{"formula": "Ag2TiSiO5", "sg": "P4/nmm, #129", "xc": "r2SCAN", "K/μ": 5.16, "compressional wave velocity [km s⁻¹]": 5.40, "transverse sound velocity [km s⁻¹]": 2.12, "average sound velocity [km s⁻¹]": 2.40, "Debye characteristic temperature [K]": 306, "minimal lattice thermal conductivity (k_min) [W/(m·K)]": 0.98}
{"formula": "HfCoAs", "sg": "F-43m", "xc": "r2SCAN", "K/μ": 1.84, "compressional wave velocity [km s⁻¹]": 5.22, "transverse sound velocity [km s⁻¹]": 2.93, "average sound velocity [km s⁻¹]": 3.26, "Debye characteristic temperature [K]": 386, "minimal lattice thermal conductivity (k_min) [W/(m·K)]": 0.97}
{"formula": "DyPS4", "sg": "I41/acd", "xc": "r2SCAN", "K/μ": 1.78, "compressional wave velocity [km s⁻¹]": 4.52, "transverse sound velocity [km s⁻¹]": 2.56, "average sound velocity [km s⁻¹]": 2.85, "Debye characteristic temperature [K]": 299, "minimal lattice thermal conductivity (k_min) [W/(m·K)]": 0.67}
{"formula": "SnN2F4", "sg": "P-1, #2", "xc": "r2SCAN+rVV10", "K/μ": 1.94, "compressional wave velocity [km s⁻¹]": 3.05, "transverse sound velocity [km s⁻¹]": 1.68, "average sound velocity [km s⁻¹]": 1.88, "Debye characteristic temperature [K]": 223, "minimal lattice thermal conductivity (k_min) [W/(m·K)]": 0.57}
{"formula": "Fe2Ni3Pd2", "sg": "C2/m, #12", "xc": "r2SCAN", "remark": "metallic, and in good metals electrons carry most of the heat", "K/μ": 3.00, "compressional wave velocity [km s⁻¹]": 5.33, "transverse sound velocity [km s⁻¹]": 2.56, "average sound velocity [km s⁻¹]": 2.88, "Debye characteristic temperature [K]": 371, "minimal lattice thermal conductivity (k_min) [W/(m·K)]": 1.1}
{"formula": "NiCu4Au", "sg": "C2/m", "xc": "r2SCAN", "remark": "metallic, and in good metals electrons carry most of the heat", "K/μ": 3.38, "compressional wave velocity [km s⁻¹]": 4.55, "transverse sound velocity [km s⁻¹]": 2.10, "average sound velocity [km s⁻¹]": 2.36, "Debye characteristic temperature [K]": 305, "minimal lattice thermal conductivity (k_min) [W/(m·K)]": 0.91}
{"formula": "CaMnGe2O7", "sg": "C2, #5", "xc": "r2SCAN+U", "K/μ": 2.08, "compressional wave velocity [km s⁻¹]": 6.85, "transverse sound velocity [km s⁻¹]": 3.71, "average sound velocity [km s⁻¹]": 4.14, "Debye characteristic temperature [K]": 541, "minimal lattice thermal conductivity (k_min) [W/(m·K)]": 1.5}
{"formula": "La5Te5S2", "sg": "C2/m, #12", "xc": "r2SCAN+rVV10", "remark": "metallic, and in good metals electrons carry most of the heat", "K/μ": 2.33, "compressional wave velocity [km s⁻¹]": 3.87, "transverse sound velocity [km s⁻¹]": 2.02, "average sound velocity [km s⁻¹]": 2.26, "Debye characteristic temperature [K]": 209, "minimal lattice thermal conductivity (k_min) [W/(m·K)]": 0.43}
{"formula": "Ba3In2WO9", "sg": "Immm, #71", "xc": "r2SCAN", "K/μ": 1.84, "compressional wave velocity [km s⁻¹]": 5.74, "transverse sound velocity [km s⁻¹]": 3.22, "average sound velocity [km s⁻¹]": 3.59, "Debye characteristic temperature [K]": 438, "minimal lattice thermal conductivity (k_min) [W/(m·K)]": 1.1}
{"formula": "Ba2PdGe6", "sg": "P-3m1, #164", "xc": "r2SCAN", "remark": "metallic, and in good metals electrons carry most of the heat", "K/μ": 1.69, "compressional wave velocity [km s⁻¹]": 3.31, "transverse sound velocity [km s⁻¹]": 1.90, "average sound velocity [km s⁻¹]": 2.11, "Debye characteristic temperature [K]": 217, "minimal lattice thermal conductivity (k_min) [W/(m·K)]": 0.47}
{"formula": "magnesium orthotellurate", "sg": "R-3, #148", "lab value": "Debye temperature = 320 K", "xc": "r2SCAN", "K/μ": 1.78, "compressional wave velocity [km s⁻¹]": 7.32, "transverse sound velocity [km s⁻¹]": 4.15, "average sound velocity [km s⁻¹]": 4.61, "Debye characteristic temperature [K]": 617, "minimal lattice thermal conductivity (k_min) [W/(m·K)]": 1.8}
{"formula": "K2Ni3S4", "sg": "Fddd, #70", "xc": "r2SCAN", "K/μ": 2.41, "compressional wave velocity [km s⁻¹]": 3.78, "transverse sound velocity [km s⁻¹]": 1.95, "average sound velocity [km s⁻¹]": 2.18, "Debye characteristic temperature [K]": 236, "minimal lattice thermal conductivity (k_min) [W/(m·K)]": 0.56}